DFT results

M'-erbium tantalate (ErTaO4) by PBEsol, quasi-harmonic to first order, at constant pressure → PBEsol specific heat at constant pressure at 300 K 115.8 J/(mol K)
CaTaN2 (R-3m) by PBEsol, quasi-harmonic to first order, at constant pressure, with the electrons' part, if any → PBEsol specific heat at constant pressure at 300 K 81.2 J/(mol K)